TlLuTe2 (P6_3/mmc, #194) by MACE-MPA-0 (machine-learned potential) -> single-crystal elastic constant C44 16.75 GPa, Poisson's ratio (Hill) 0.262, longitudinal wave velocity of the polycrystalline aggregate 2.560 km/s, aggregate shear-wave velocity V_S 1.453 km/s, θ_D from the mean sound velocity 147.5 K
LaYInGa (P4mm) by MACE-MPA-0 (machine-learned potential) -> single-crystal elastic constant C44 31.99 GPa, Poisson's ratio (Hill) 0.342, longitudinal wave velocity of the polycrystalline aggregate 3.537 km/s, aggregate shear-wave velocity V_S 1.734 km/s, θ_D from the mean sound velocity 193.5 K
NaAlSe2 (I-42d, #122) by PET-MAD-S 1.6 (machine-learned potential) -> single-crystal elastic constant C44 20.16 GPa, Poisson's ratio (Hill) 0.385, longitudinal wave velocity of the polycrystalline aggregate 3.529 km/s, aggregate shear-wave velocity V_S 1.529 km/s, θ_D from the mean sound velocity 173.2 K
SrPtP (P6_3/mmc, #194) by PET-OMAD-S (machine-learned potential) -> single-crystal elastic constant C44 35.49 GPa, Poisson's ratio (Hill) 0.288, longitudinal wave velocity of the polycrystalline aggregate 4.223 km/s, aggregate shear-wave velocity V_S 2.305 km/s, θ_D from the mean sound velocity 275.5 K
Hf2GaAl3 (R-3m, #166) by r2SCAN meta-GGA -> single-crystal elastic constant C44 105.1 GPa, Poisson's ratio (Hill) 0.184, longitudinal wave velocity of the polycrystalline aggregate 5.635 km/s, aggregate shear-wave velocity V_S 3.506 km/s, θ_D from the mean sound velocity 448.5 K
ScPtCuSn (F-43m, #216) by r2SCAN meta-GGA -> single-crystal elastic constant C44 65.84 GPa, Poisson's ratio (Hill) 0.403
TaNb4V2N7 (P-6m2) by PET-OMat-S (machine-learned potential) -> single-crystal elastic constant C44 179.5 GPa, Poisson's ratio (Hill) 0.234
cadmium diarsenide (I4_122, #98), under an applied pressure of 3 GPa by PET-OMAD-S (machine-learned potential) -> single-crystal elastic constant C44 31.91 GPa, Poisson's ratio (Hill) 0.355